Simulation summary

[r2SCAN] ZrTiCo (space group P4/nmm) (remark: metallic, and in good metals electrons carry most of the heat): K/G = 3.30, P-wave velocity VP = 5.52 km/s, transverse sound velocity = 2.57 km/s, average sound velocity = 2.89 km/s, Debye temperature = 336 K, minimal lattice thermal conductivity (k_min) = 0.90 W/(m K)
[r2SCAN] Sr3Ca2Al5Sn (space group P-6m2) (remark: metallic, and in good metals electrons carry most of the heat): K/G = 1.74, P-wave velocity VP = 4.69 km/s, transverse sound velocity = 2.68 km/s, average sound velocity = 2.97 km/s, Debye temperature = 293 K, minimal lattice thermal conductivity (k_min) = 0.61 W/(m K)
[r2SCAN] La3AuGe3 (space group Imm2) (remark: metallic, and in good metals electrons carry most of the heat): K/G = 1.91, P-wave velocity VP = 4.02 km/s, transverse sound velocity = 2.23 km/s, average sound velocity = 2.49 km/s, Debye temperature = 250 K, minimal lattice thermal conductivity (k_min) = 0.54 W/(m K)
[r2SCAN] Tb3WB7 (space group Cmcm) (remark: metallic, and in good metals electrons carry most of the heat): K/G = 1.16, P-wave velocity VP = 6.42 km/s, transverse sound velocity = 4.07 km/s, average sound velocity = 4.47 km/s, Debye temperature = 581 K, minimal lattice thermal conductivity (k_min) = 1.5 W/(m K)
[r2SCAN] FePt3 (space group I4/mmm) (remark: metallic, and in good metals electrons carry most of the heat): K/G = 3.01, P-wave velocity VP = 4.40 km/s, transverse sound velocity = 2.11 km/s, average sound velocity = 2.37 km/s, Debye temperature = 288 K, minimal lattice thermal conductivity (k_min) = 0.80 W/(m K)
[r2SCAN+U+rVV10] Mn2IBr2F (space group P3m1): K/G = 3.04, P-wave velocity VP = 3.04 km/s, transverse sound velocity = 1.45 km/s, average sound velocity = 1.63 km/s, Debye temperature = 169 K, minimal lattice thermal conductivity (k_min) = 0.40 W/(m K)
[r2SCAN+U] UVO5 (space group Pbcm): K/G = 2.37, P-wave velocity VP = 6.20 km/s, transverse sound velocity = 3.22 km/s, average sound velocity = 3.60 km/s, Debye temperature = 454 K, minimal lattice thermal conductivity (k_min) = 1.3 W/(m K)
[r2SCAN] CrCo6Ga5 (space group Cmmm) (remark: metallic, and in good metals electrons carry most of the heat): K/G = 1.98, P-wave velocity VP = 5.84 km/s, transverse sound velocity = 3.21 km/s, average sound velocity = 3.58 km/s, Debye temperature = 470 K, minimal lattice thermal conductivity (k_min) = 1.3 W/(m K)
[r2SCAN] Mg3Au2Bi (space group P4/mmm) (remark: metallic, and in good metals electrons carry most of the heat): K/G = 5.46, P-wave velocity VP = 3.02 km/s, transverse sound velocity = 1.16 km/s, average sound velocity = 1.31 km/s, Debye temperature = 143 K, minimal lattice thermal conductivity (k_min) = 0.40 W/(m K)
[r2SCAN] MgSc2O4 (space group Fd-3m): K/G = 1.94, P-wave velocity VP = 8.63 km/s, transverse sound velocity = 4.77 km/s, average sound velocity = 5.32 km/s, Debye temperature = 693 K, minimal lattice thermal conductivity (k_min) = 1.9 W/(m K)
[r2SCAN] Ca2NiPd3 (space group R-3m) (remark: metallic, and in good metals electrons carry most of the heat): K/G = 2.43, P-wave velocity VP = 4.74 km/s, transverse sound velocity = 2.45 km/s, average sound velocity = 2.74 km/s, Debye temperature = 312 K, minimal lattice thermal conductivity (k_min) = 0.79 W/(m K)
[r2SCAN] Cu3(P2O7)2 (space group P-1): K/G = 1.24, P-wave velocity VP = 4.76 km/s, transverse sound velocity = 2.97 km/s, average sound velocity = 3.27 km/s, Debye temperature = 431 K, minimal lattice thermal conductivity (k_min) = 1.2 W/(m K)
[r2SCAN+rVV10] Ag3Bi3MnSe8 (space group R-3m) (remark: metallic, and in good metals electrons carry most of the heat): K/G = 2.76, P-wave velocity VP = 3.38 km/s, transverse sound velocity = 1.67 km/s, average sound velocity = 1.88 km/s, Debye temperature = 191 K, minimal lattice thermal conductivity (k_min) = 0.44 W/(m K)
[r2SCAN] Dy3Au3Sb4 (space group I-43d): K/G = 2.02, P-wave velocity VP = 3.69 km/s, transverse sound velocity = 2.02 km/s, average sound velocity = 2.25 km/s, Debye temperature = 232 K, minimal lattice thermal conductivity (k_min) = 0.52 W/(m K)
[r2SCAN] HfRuAl (space group Cmcm) (remark: metallic, and in good metals electrons carry most of the heat): K/G = 2.26, P-wave velocity VP = 5.21 km/s, transverse sound velocity = 2.75 km/s, average sound velocity = 3.07 km/s, Debye temperature = 357 K, minimal lattice thermal conductivity (k_min) = 0.91 W/(m K)
[r2SCAN] Mg2Ni2Ga (space group C2/c) (remark: metallic, and in good metals electrons carry most of the heat): K/G = 2.15, P-wave velocity VP = 5.27 km/s, transverse sound velocity = 2.82 km/s, average sound velocity = 3.15 km/s, Debye temperature = 380 K, minimal lattice thermal conductivity (k_min) = 1.0 W/(m K)
[r2SCAN] CaLa2Ag3 (space group P4/mmm) (remark: metallic, and in good metals electrons carry most of the heat): K/G = 2.60, P-wave velocity VP = 3.28 km/s, transverse sound velocity = 1.65 km/s, average sound velocity = 1.85 km/s, Debye temperature = 184 K, minimal lattice thermal conductivity (k_min) = 0.41 W/(m K)
[r2SCAN] BaF3 (space group Pmmn): K/G = 3.40, P-wave velocity VP = 4.11 km/s, transverse sound velocity = 1.89 km/s, average sound velocity = 2.13 km/s, Debye temperature = 248 K, minimal lattice thermal conductivity (k_min) = 0.67 W/(m K)
[r2SCAN] Hf5Fe4Pt (space group P4/mmm) (remark: metallic, and in good metals electrons carry most of the heat): K/G = 2.25, P-wave velocity VP = 4.35 km/s, transverse sound velocity = 2.30 km/s, average sound velocity = 2.57 km/s, Debye temperature = 302 K, minimal lattice thermal conductivity (k_min) = 0.78 W/(m K)
[r2SCAN] K2LiBO3 (space group C2): K/G = 2.43, P-wave velocity VP = 5.49 km/s, transverse sound velocity = 2.83 km/s, average sound velocity = 3.16 km/s, Debye temperature = 396 K, minimal lattice thermal conductivity (k_min) = 1.1 W/(m K)
[r2SCAN] V2MnRu (space group P4/mmm) (remark: metallic, and in good metals electrons carry most of the heat): K/G = 1.36, P-wave velocity VP = 5.72 km/s, transverse sound velocity = 3.49 km/s, average sound velocity = 3.85 km/s, Debye temperature = 484 K, minimal lattice thermal conductivity (k_min) = 1.3 W/(m K)
[r2SCAN] SrY5 (space group Amm2) (remark: metallic, and in good metals electrons carry most of the heat): K/G = 1.52, P-wave velocity VP = 3.97 km/s, transverse sound velocity = 2.35 km/s, average sound velocity = 2.61 km/s, Debye temperature = 235 K, minimal lattice thermal conductivity (k_min) = 0.44 W/(m K)
[r2SCAN] BaLa2Ag3 (space group P4/mmm) (remark: metallic, and in good metals electrons carry most of the heat): K/G = 2.75, P-wave velocity VP = 3.02 km/s, transverse sound velocity = 1.49 km/s, average sound velocity = 1.68 km/s, Debye temperature = 161 K, minimal lattice thermal conductivity (k_min) = 0.35 W/(m K)
[r2SCAN+rVV10] Ag(AsF6)2 (space group P-1): K/G = 2.21, P-wave velocity VP = 2.98 km/s, transverse sound velocity = 1.58 km/s, average sound velocity = 1.77 km/s, Debye temperature = 226 K, minimal lattice thermal conductivity (k_min) = 0.63 W/(m K)